Simulation summary

Ag2MnTeO6 (No. 146)
functional: PBE0-1/3
magnetic moment: 3.0 μB/formula unit

Sb2Se3 (antimony selenide) (No. 11)
functional: r2SCAN+rVV10
magnetic moment per formula unit: 0.00 μB

V4Ni4GaSi3 (No. 215)
functional: DFT-PBE
remark: another spin order may be lower
total magnetic moment per formula unit: 2.68 μB

CaMnAsBr (Pmm2)
functional: DFT (LDA)
remark: not the ground state
net moment: 4.91 μB per formula unit

Sr2PtGa (No. 160)
functional: rev-vdW-DF2
total spin moment: 0.00 μB per formula unit

tetragonal strontium stannate (No. 140)
functional: r2SCANh
net magnetic moment: 0.00 μB per formula unit

TaCd8Zn7Si16P32 (I-4)
functional: DFT-r2SCAN
magnetic moment: 3.00 μB per formula unit

DyPtGe2 (Immm)
functional: DFT-r2SCAN
remark: 4f moments left out
magnetic moment per formula unit: 0.00 μB

Li4BaCdTe4 (I-4m2)
functional: DFT-PBEsol
net moment: 0.00 μB per formula unit

TlGa5Te8 (I-4m2)
functional: r2SCAN+rVV10
magnetic moment: 0.00 μB per formula unit

Hf2MoC3 (No. 164)
functional: DFT-r2SCAN
net magnetic moment: 0.00 μB/formula unit

cubic Laves phase TiCo2
functional: DFT-PBE
remark: doubtful
net magnetic moment: 1.22 μB per formula unit

NaCuV2O6 (No. 15)
functional: PBE+U
net moment: 0.00 μB per formula unit

Np2Rh2Sn (No. 127)
functional: rVV10
remark: other calculations of this phase find no net moment
magnetic moment per formula unit: 6.62 μB

AlF3 (aluminum fluoride) (No. 204)
functional: DFT-r2SCAN
magnetic moment per formula unit: 0.00 μB

BiCrO3 (bismuth chromite) (No. 161)
functional: DFT-r2SCAN
net moment: 0.00 μB per formula unit

Tl3BSe2S (No. 11)
functional: r2SCAN+rVV10
total magnetic moment per formula unit: 0.00 μB

hexagonal magnesium boron nitride
functional: r2SCAN0
total spin moment: 0.00 μB/formula unit

LaB3O6 (lanthanum metaborate) (No. 5)
functional: DFT-r2SCAN
magnetic moment: 0.00 μB/formula unit

Co2Cu3 (No. 166)
functional: LAK
remark: other calculations of this phase find no net moment
magnetic moment: 3.66 μB/formula unit

La2NiO4 (Cmce)
functional: DFT-r2SCAN
remark: other calculations of this phase find no net moment
magnetic moment: 2.00 μB/formula unit

La5CrSn3 (No. 193)
functional: DFT-PBE
magnetic moment per formula unit: 0.00 μB

Mg4Zn4P12ON24 (No. 215)
functional: r2SCAN+rVV10
net moment per formula unit: 0.00 μB

Ba2CaZrH2O4 (P4/mbm)
functional: HSEsol
magnetic moment: 0.00 μB per formula unit

Hf3VP4 (No. 156)
functional: PBEsol+SOC
magnetic moment: 0.50 μB/formula unit

SrMnAsF (P4/nmm)
functional: DFT-r2SCAN
total magnetic moment per formula unit: 0.00 μB

half-Heusler ScAuSn (No. 216)
functional: r2SCANh
total magnetic moment: 0.00 μB per formula unit

cubic SRO (No. 221)
functional: DFT-r2SCAN
magnetic moment: 2.25 μB per formula unit

Heusler FeCo2Ge (Fm-3m)
functional: DFT (LDA)
net moment: 5.20 μB per formula unit

PuZr2Si2Te2 (No. 139)
functional: DFT-PBE
net magnetic moment per formula unit: 6.21 μB

LaCrGa4 (No. 51)
functional: DFT-PBE
remark: another spin order may be lower
net magnetic moment: 2.31 μB/formula unit

KHfO2F (No. 123)
functional: r2SCAN+rVV10
magnetic moment: 0.00 μB per formula unit